Computed values

formula; symmetry; system; method; remark; result
MgLa2Ag; No. 225; -; r2SCAN+SOC; -; volume 30 Å³/atom
nickel germanide; No. 12; (100) facet, terminated by Ge over Ni; r2SCAN; -; work function 4.7 eV
ZnSnF4; No. 2; -; r2SCAN; -; "electrons per atom (filled shells, Zn 3d) 10; band centre from the valence band top (filled shells, Zn 3d) -4.33 eV; electrons per atom (filled shells, Sn 5s) 1.7; band centre from the valence band top (filled shells, Sn 5s) -3.42 eV; electrons per atom (filled shells, Sn 5p) 0.8; band centre from the valence band top (filled shells, Sn 5p) -3.92 eV"
Ca3FeRhO6; R-3c; -; r2SCAN+U; -; "percent change of axes for 1 percent of volume (a) 0.36; percent change of axes for 1 percent of volume (c) 0.28"
EuIrSn2; No. 63; -; r2SCAN; -; "shear modulus 41.8 GPa; Young's modulus 107 GPa; Poisson ratio 0.27; density 10.4 g/cm³; hydrostatic bulk modulus 74.5 GPa; universal anisotropy index 0.87"
hafnon (hafnium silicate); -; titanium-on-hafnium substitution complexed with a silicon vacancy (Ti_Hf–V_Si); r2SCAN; "the host may rearrange around Ti_Hf–v_Si(+1); a lower state of Ti_Hf–v_Si(+1) may be missing; Ti_Hf–v_Si can rearrange into a lower defect"; transition level above valence band (+1/-1) 1.42 eV
C16H8In2O10; No. 98; -; r2SCAN + SOC; -; "valence spin splitting 0.00 meV; conduction spin splitting 3 meV"
Rh2Sb; No. 62; neutral rhodium vacancy (V_Rh) (site 2 of 2), 24-atom host supercell, Rh-rich regime; HSE06; doubtful: it includes the strain energy of another functional's geometry; defect formation energy 0.9 eV
Sr3Ir2Sb3; Cmcm; -; r2SCAN+rVV10; -; energy of formation -0.8 eV/atom
Cs2CeO3; Cmc21; -; r2SCAN; -; volume 24 Å³/atom
Sc8NiCu2; No. 12; -; r2SCAN; -; "log moment slope with log volume 1.25; hydrostatic bulk modulus 73.6 GPa"
Cu2In2Te3S; C2; self-trapped electron; r2SCAN+rVV10; no self-trapped carrier was found; trapping energy 0.00 eV